Computed values

| Crystal | Space group | Method | E(VB) − E(VB−1) in the spin channel of the valence-band maximum [eV] |
|---|---|---|---|
| Ca$_3$MnCl$_8$ | R$\bar{3}$m | r²SCAN+U+rVV10 | 0.09 |
| PbMn(SO4)2 | P43212 | r²SCAN+U | 0.00 |